{"compound": "ZnCdGe2P4", "space_group": "I-4, no. 82", "method": "r2SCAN + spin-orbit coupling", "Sa (undoped, 900 K) [μV K⁻¹]": -217, "thermopower S (undoped, c direction, 900 K) [μV K⁻¹]": -86}